Computed values

formula  space group  theory  result
tetragonal Ca2NiPt3Si4  P-4m2  r2SCAN  nearest neighbours (Ni–Si) 2.40 Å; nearest neighbours (Pt–Si) 2.40 Å; nearest neighbours (Ca–Pt) 3.16 Å
monoclinic KHfPS5  C2/m  r2SCAN+rVV10  nearest neighbours (P–S) 1.98 Å; nearest neighbours (Hf–S) 2.42 Å; nearest neighbours (K–S) 3.18 Å
monoclinic CsGaH  C2/m  r2SCAN+rVV10  nearest neighbours (Ga–H) 1.64 Å; nearest neighbours (Cs–H) 3.10 Å
rhombohedral Cs3Be2F8  R-3m  r2SCAN  nearest neighbours (Be–F) 1.55 Å; nearest neighbours (Cs–F) 3.03 Å